DFT results

When BaNd2NiO5 [Immm, No. 71] (300 K) is calculated with r2SCAN+U, the cubic forces at classical thermal displacements percent of harmonic is 15, the four phonon percent of heat carrying phonons scattering is 21 and the tunnelling percent of conductivity is 19.
We ran r2SCAN meta-GGA on ZrAs2O7 [C2/c] (at 300 K) and found that its cubic forces at classical thermal displacements percent of harmonic is 15, its four phonon percent of heat carrying phonons scattering is 17 and its tunnelling percent of conductivity is 8.
We ran r2SCAN meta-GGA on CaScAlSiO6 [C2] (at 300 K) and found that its cubic forces at classical thermal displacements percent of harmonic is 14, its four phonon percent of heat carrying phonons scattering is 8 and its tunnelling percent of conductivity is 10.
We ran r2SCAN+rVV10 on BaMg2P2 [P-3m1, No. 164] (300 K) and found that its cubic forces at classical thermal displacements percent of harmonic is 18, its four phonon percent of heat carrying phonons scattering is 4 and its tunnelling percent of conductivity is 1.
We ran r2SCAN+rVV10 on Ga2TeSeS [Cc, No. 9] (600 K) and found that its cubic forces at classical thermal displacements percent of harmonic is 25, its four phonon percent of heat carrying phonons scattering is 21 and its tunnelling percent of conductivity is 6.
When SrNi2TeO6 [R3, No. 146] (600 K) is calculated with r2SCAN+U, the cubic forces at classical thermal displacements percent of harmonic is 21, the four phonon percent of heat carrying phonons scattering is 11 and the tunnelling percent of conductivity is 17.
We ran r2SCAN+rVV10 on KNdSiS4 [P2_1, No. 4] (600 K) and found that its cubic forces at classical thermal displacements percent of harmonic is 25, its four phonon percent of heat carrying phonons scattering is 15 and its tunnelling percent of conductivity is 29.
We ran r2SCAN meta-GGA on NaNbSe2 [P6_3/mmc, No. 194] (600 K) and found that its cubic forces at classical thermal displacements percent of harmonic is 22, its four phonon percent of heat carrying phonons scattering is 13 and its tunnelling percent of conductivity is 4.